First-principles data

r2SCAN run on Fe3Ni intermetallic (R-3m) finished: elastic constant (C11) = 334 GPa, elastic constant (C12) = 150 GPa, elastic constant (C13) = 89.6 GPa, elastic constant (C33) = 375 GPa, elastic constant (C44) = 74.7 GPa, elastic constant (C14) = -32.3 GPa